crystal & symmetry & method & Debye temperature from elastic constants [K] \\
\hline
Co2HfMn2Si4Zr & C222, no. 21 & PET-OMat-S (machine-learned potential) & 437.7 \\